DFT results

We ran r2SCAN on Hf2VRh in P4/mmm and found that its sizes of spin moments (with spin-orbit coupling, V) is 2.13 μB. When NiPt5As in P4/mmm is calculated with r2SCAN, the sizes of spin moments (with spin-orbit coupling, Ni) is 1.18 μB.